- orthorhombic RhFeLa₂Ge₄ [Amm2]: r2SCAN energy above hull 52 meV/atom, cohesive energy 4.90 eV/atom, states at Fermi level 0.39 per eV per atom, unenhanced Sommerfeld coefficient 7.28 mJ/(mol K²), density 7.39 g/cm³
- VPt3Zn2 [P4/mmm], +1.6% biaxial strain in the (001) plane: PBEsol+DMFT electronic heat capacity coefficient γ 10.176 mJ/(mol K²)
- monoclinic VNbTa₄ [C2/m]: r2SCAN energy above hull 49 meV/atom, cohesive energy 7.15 eV/atom, states at Fermi level 1.09 per eV per atom, unenhanced Sommerfeld coefficient 15.42 mJ/(mol K²), density 13.77 g/cm³, formation energy with spin-orbit coupling 0.003 eV/atom
- tetragonal Ni₂MgY₂ [P4/mbm]: r2SCAN energy above hull 5 meV/atom, cohesive energy 4.17 eV/atom, states at Fermi level 0.72 per eV per atom, unenhanced Sommerfeld coefficient 8.50 mJ/(mol K²), density 5.25 g/cm³
- Hf2Pt2Co2ZnGa [P-4m2], at 3 GPa: PBEsol+DMFT electronic heat capacity coefficient γ 46.400 mJ/(mol K²)
- tetragonal CuBaSi₃ [I4mm]: r2SCAN energy above hull 75 meV/atom, cohesive energy 4.24 eV/atom, states at Fermi level 0.19 per eV per atom, unenhanced Sommerfeld coefficient 2.25 mJ/(mol K²), density 4.89 g/cm³
- hexagonal Al₅GaSrBa₄ [P-6m2]: r2SCAN energy above hull 20 meV/atom, cohesive energy 3.11 eV/atom, states at Fermi level 0.50 per eV per atom, unenhanced Sommerfeld coefficient 13.0 mJ/(mol K²), density 4.05 g/cm³
- orthorhombic Zn₁₀Ag₂Ca [Fmmm]: r2SCAN energy above hull 72 meV/atom, cohesive energy 1.85 eV/atom, states at Fermi level 0.35 per eV per atom, unenhanced Sommerfeld coefficient 10.8 mJ/(mol K²), density 7.17 g/cm³
- Y2FeSbO7 [Imma]: r2SCAN+U isochoric heat capacity (50 K) 28 J/(mol K), isochoric heat capacity (100 K) 85 J/(mol K), isochoric heat capacity (200 K) 168 J/(mol K), isochoric heat capacity (298 K) 211 J/(mol K), isochoric heat capacity (600 K) 255 J/(mol K), isochoric heat capacity (1000 K) 267 J/(mol K)
- orthorhombic Al₄NiTm [Cmcm]: r2SCAN energy above hull 1 meV/atom, states at Fermi level 0.31 per eV per atom, unenhanced Sommerfeld coefficient 4.32 mJ/(mol K²), density 5.57 g/cm³
- tetragonal Al₄Ru₂TaTi [P4mm]: PBEsol+DMFT electronic heat capacity coefficient γ 13.288 mJ/(mol K²)
- trigonal Ba₂HOBr [P3m1]: r2SCAN+rVV10 isochoric heat capacity (50 K) 45.0 J/(mol K), isochoric heat capacity (100 K) 72.5 J/(mol K), isochoric heat capacity (200 K) 92.5 J/(mol K), isochoric heat capacity (298 K) 102.5 J/(mol K), isochoric heat capacity (600 K) 116.5 J/(mol K), isochoric heat capacity (1000 K) 121.5 J/(mol K)